First-principles data

monoclinic Ga(OH)2F in P21/c; HSE06; magnetic moment 0.00 μB/formula unit
tetragonal Mn-Co-Ga compound Mn2CoGa in P4/mmm; r2SCAN; magnetic moment 8.34 μB/formula unit
orthorhombic BaZn3O4 (barium zinc oxide) in Cmc21; r2SCAN; magnetic moment 0.00 μB/formula unit
trigonal Ti4Mn6GeSi in P-3m1; PBEsol; magnetic moment 0.00 μB/formula unit
monoclinic Sr2CaPuO6 (strontium calcium plutonium oxide) in P21/c; r2SCAN; magnetic moment 2.0 μB/formula unit
tetragonal CsPtGa4Ge2 (cesium platinum gallium germanide) in P4/mmm; r²SCAN+rVV10; magnetic moment 0.00 μB/formula unit
rhombohedral Hf3Ni3Sb4 (hafnium nickel antimonide) in R3m; r²SCAN+rVV10; magnetic moment 0.00 μB/formula unit
tetragonal Cs3CoF6 (cesium cobalt fluoride) in I4/m; r²SCAN+U; magnetic moment 0.00 μB/formula unit
hexagonal MnB2 (manganese boride) in P6/mmm; r2SCAN; magnetic moment 0.00 μB/formula unit
monoclinic Fe-Co-Ni compound Fe5CoNi in Cm; optB88-vdW (remark: another spin order may be lower); magnetic moment 15.51 μB/formula unit
monoclinic Na2CoVF7 (sodium cobalt vanadium fluoride) in C2/m; r2SCAN (remark: another spin order may be lower); magnetic moment 3.00 μB/formula unit
tetragonal YCo4P3 (yttrium cobalt phosphide) in P4/mmm; r2SCAN (remark: the magnetic order is undecided); magnetic moment 0.00 μB/formula unit
hexagonal Ti-Ni-Al compound Ti2NiAl3 in P63/mmc; HISS (remark: doubtful); magnetic moment 3.08 μB/formula unit
monoclinic Cd(NH3)I2 in Cm; optB86b-vdW; magnetic moment 0.00 μB/formula unit
CoFe in P21/m; PBEsol; magnetic moment 4.40 μB/formula unit
tetragonal Ni-Rh compound Ni5Rh4 in I4/mmm; PBEsol; magnetic moment 4.36 μB/formula unit